Calculated properties

formula; space group; system; method; dimensionless figure of merit at 600 K, optimised over electron concentration, with the phonon thermal conductivity scaled from 300 K
h-gallium(II) telluride; -; -; derived from AMSET without the carriers' screening of phonons (r²SCAN's bands fitted to HSE06's, with spin-orbit coupling), and from the phonons' Boltzmann equation (r²SCAN+rVV10); 0.264
Cd5OS4; I-4m2; -; derived from AMSET without the carriers' screening of phonons (r²SCAN's bands fitted to HSE06's, with spin-orbit coupling), and from the phonons' Boltzmann equation (r²SCAN+rVV10); 0.094
HfMgLi2S4; C2/m; temperature: 300; derived from AMSET without the carriers' screening of phonons (r²SCAN's bands fitted to HSE06's, with spin-orbit coupling), and from the phonons' Boltzmann equation (r²SCAN+rVV10); 0.16
CuNa2As; Cmcm; -; derived from AMSET without the carriers' screening of phonons (r²SCAN's bands fitted to HSE06's, with spin-orbit coupling), and from the phonons' Boltzmann equation (r²SCAN+rVV10); 0.594